DFT results

Compound; Space group; Method; Result
tetragonal Rb₃Sn₂I₅Br₂; I4/mmm; r2SCAN+rVV10; "Sn–Br nearest-neighbor distance 2.82 Å; Sn–I nearest-neighbor distance 3.08 Å; Rb–Br nearest-neighbor distance 3.32 Å; Rb–I nearest-neighbor distance 3.82 Å"
cubic Tl₂HgPtBr₆; Fm3̄m; r2SCAN+rVV10; "Pt–Br nearest-neighbor distance 2.52 Å; Hg–Br nearest-neighbor distance 2.84 Å; Tl–Br nearest-neighbor distance 3.79 Å"
monoclinic K₂PbCd₂Te₄; C2/m; r2SCAN+rVV10; "Cd–Te nearest-neighbor distance 2.76 Å; Pb–Te nearest-neighbor distance 3.25 Å; K–Te nearest-neighbor distance 3.61 Å"
PuMoF6; C2/m; r2SCAN+U; "Mo–F nearest-neighbor distance 2.03 Å; Pu–F nearest-neighbor distance 2.37 Å"